Simulation summary

crystal  space group  case  theory  remark  surface energy σ [J/m²]  observed
aragonite (CaCO3)  -  (001) facet  DFT-r2SCAN  -  0.7  CaCO3 (R-3c): surface energy = 0.23 J/m² (experimental)
Sc4TeS2(001) surface  Cmcm, no. 63  -  DFT-PBEsol  -  1.0  -
Au2Ti(101) surface  I4/mmm, no. 139  9.5 Å thick film  HISS  doubtful: it includes the strain energy of another functional's geometry  1.9  -
CrSi2-type NbGe2(10-11) surface  -  -  DFT-r2SCAN  -  1.5  -
SrAs2O6(10-11) surface  P6_3/mcm, no. 193  3.9 Å thick film  DFT-r2SCAN  -  0.7  -
SnInCu8Y2(201) surface  P-4m2, no. 115  -  DFT-r2SCAN  -  1.3  -
BiLaO4(021) surface  C2/c, no. 15  terminated by half a plane of O, with O, half a plane of O and O beneath  DFT-r2SCAN  -  0.7  -